Computed values

We ran HSE06 + spin-orbit coupling on holes in Na₂SrMg(PO₄)₂ in #15 (remark: The holes are so heavy that they may hop rather than move in bands, which the calculation assumes) and found that its thermoelectric power (TEP) at 900 K with doping of 1e+18 per cubic centimetre is 865 μV/K, its thermoelectric power (TEP) at 900 K with doping of 1e+19 per cubic centimetre is 667 μV/K, its thermoelectric power (TEP) at 900 K with doping of 1e+20 per cubic centimetre is 469 μV/K and its thermoelectric power (TEP) at 900 K with doping of 1e+21 per cubic centimetre is 272 μV/K.
We ran BEEF-vdW on a neutral vacancy on the O sublattice (v_O) (next to 1 V) in Y₂VAsO₈ in #119 (36-atom cell, from the pure elements) (remark: doubtful: it includes the strain energy of another functional's geometry) and found that its energy of formation is 5.48 eV.
We ran r2SCAN on Ca₃AgGe₃ in #63 and found that its density of states at the Fermi level is 0.15 per eV per atom.
When NaNpH₂Cl₈ in #2 is calculated with r2SCAN+rVV10, the shear modulus μ is 4.9 GPa, the Young's modulus of elasticity is 12.7 GPa, the Poisson's ratio is 0.29, the density is 3.02 g/cc, the bulk modulus is 9.9 GPa and the universal elastic anisotropy index is 2.9.
When AgCd₂AlS₄ in #121 is calculated with r2SCAN, the mass-specific heat capacity at room temperature is 0.371 kJ/(kg K).
When LuNbN₂ in #194 is calculated with r2SCAN, the energy above the convex hull is 0.0 meV per atom, the energy of cohesion is 6.83 eV atom⁻¹ and the density is 10.55 g/cc.
We ran PBEsol on a P dopant on a S site (P_S) in cadmium chromium sulfide thiospinel (6.25% P) and found that its total spin magnetic moment of the cell is 23 μB and its maximum local spin moment is 2.862 μB.
We ran r2SCAN on La₃Mg₃Pt₂Cu in #189 and found that its elastic tensor component C11 is 93.0 GPa, its elastic tensor component C12 is 44.7 GPa, its elastic tensor component C13 is 58.2 GPa, its elastic tensor component C33 is 105 GPa and its elastic tensor component C44 is 33.1 GPa.
We ran r2SCAN on HfTi₂Sb in #131 and found that its square root of the Fermi-surface average of v_F² is 2.84 10⁵ m/s, its a-axis plasma frequency is 3.02 eV, its ħω_p,b is 3.02 eV and its ħω_p,c is 3.05 eV.
When HfMnRhFe in F-43m is calculated with OFR2, the net magnetization is 1.10 Bohr magnetons per atom.
When YGaSi in #194 is calculated with r2SCAN, the Y 4d orbital occupancy per atom is 2.3, the Y 4d-band center vs. EF (occupied states) is -2.69 eV, the Ga 4s orbital occupancy per atom is 0.9, the Ga 4s-band center vs. EF (occupied states) is -8.54 eV, the Ga 4p orbital occupancy per atom is 2.3 and the Ga 4p-band center vs. EF (occupied states) is -4.23 eV.
We ran r2SCAN on NbRhAs₂ in #62 and found that its ε2^inter(3 eV) is 18 and its ε2^inter(5 eV) is 13.
We ran r2SCAN+U on Ba2CeReO6 in C2/m and found that its minimum Re–O interatomic distance is 2.01 Å, its minimum Ce–O interatomic distance is 2.25 Å and its minimum Ba–O interatomic distance is 2.83 Å.
When Pt₂Cu₃Ni₃ in #69 is calculated with r2SCAN+rVV10, the ΔHf is -0.06 eV atom⁻¹.
We ran r2SCAN on MgCuAu₄ in #12 and found that its lightness (L*) is 87, its a* value is 2, its colour coordinate b* is 13 and its CIELAB chroma C* is 13.
When Li₃MnF₅ in #2 is calculated with r2SCAN+U, the ΔHf is -3.05 eV atom⁻¹.
When TiVAt₆ in #162 is calculated with r2SCAN, the mean V spin magnetic moment including the spin polarization it induces is 2.82 μB.
When LaInAs in #129 is calculated with r2SCAN+rVV10, the magnitude of the In quadrupole coupling constant is 125 MHz, the highest zero-field quadrupole resonance frequency of the In nuclei is 20.8 MHz, the Vzz(As) is 12.2 ×10²¹ V/m², the As-site field-gradient asymmetry parameter is 0.00, the magnitude of the As quadrupole coupling constant is 91.8 MHz and the highest zero-field quadrupole resonance frequency of the As nuclei is 45.9 MHz.
We ran r2SCAN+rVV10 on Ra₃ThTe₇ in #44 and found that its energy above the convex hull is 15 meV per atom, its energy of cohesion is 4.13 eV atom⁻¹, its density is 6.76 g/cc and its ΔHf (incl. SOC) is -1.502 eV atom⁻¹.
When Ca2HfIr4Ge3 in P-4m2 is calculated with r2SCAN, the lightness (L*) is 73, the a* value is 6, the colour coordinate b* is 2 and the CIELAB chroma C* is 6.
When MgGa₂ in #191 is calculated with PBEsol, the electronic density of states near the Fermi level (within about 0.2 eV) is 0.306 states/eV per atom, the Fermi-surface average of vF is 12.96 10⁵ m/s, the G_VRH is 11.66 GPa, the E_Hill is 32.71 GPa, the C11 is 75.99 GPa and the C12 is 57.69 GPa.
When amorphous As24Ga14Sb14Se48 is calculated with r2SCAN (remark: a learned potential made the glass), the εs is 17.703.
We ran PBEsol on cesium hydride in #160 (remark: without LO-TO splitting) and found that its highest optical phonon frequency at Γ is 717 cm^-1.
We ran r2SCAN on YHfCu₄ in #123 and found that its worst-axis ρ0λ is 59.4 ×10⁻¹⁶ Ω m².
When Si on V's site in beta-V2O5 in P21/m (site 2e at 0.2 0.25 0.4) is calculated with r2SCAN+rVV10 with HSE06 band edges, the number of unpaired electrons in the +2 charge state is 1, the number of unpaired electrons in the +1 charge state is 0.00 and the number of unpaired electrons in the -1 charge state is 0.00.
We ran r2SCAN with HSE06 band edges on the crystalline HfC–Al₂O₃ interface (remark: a learned potential made the glass; doubtful) and found that its p-type Schottky barrier height is 3.92 eV.
We ran r2SCAN + spin-orbit coupling on ScSb₃S₆ in #11 (remark: The undoped crystal's own electrons and holes change the coefficient by 10 μV/K or more up to 10¹⁸ per cm³ at 900 K, and the second set's often at heavier doping and lower temperature too. Those values hang on the gap, and on giving electrons and holes the same relaxation time. r2SCAN usually makes a gap too narrow. HSE06 gives these bands a gap of 1.38 eV) and found that its S_undoped(600 K) is -143 μV/K and its S_undoped(900 K) is -89 μV/K.
We ran r2SCAN on KIO4 in I41/a (at 300 K) and found that its 50% thermal conductivity accumulation frequency at 100 nm grain size is 45 cm^-1 and its 90% thermal conductivity accumulation frequency at 100 nm grain size is 125 cm^-1.
When BaAu₂As₂ in #11 is calculated with r2SCAN, the minimum Au–As interatomic distance is 2.63 Å and the minimum Ba–Au interatomic distance is 3.33 Å.
When HgMg₅S₃Se₃ in #156 is calculated with HSE06, the lowest zone-center optical phonon frequency (negative if imaginary) is 25.00 cm^-1.
When C₅H₆MnN₂O₆ in #14 is calculated with r2SCAN+U+rVV10, the energy above the convex hull is 146 meV per atom and the density is 2.14 g/cc.
We ran GW (G₀W₀@r2SCAN) on CdSn₄Te₅ in #156 (start: r²SCAN) and found that its computed Eg is 0.87 eV.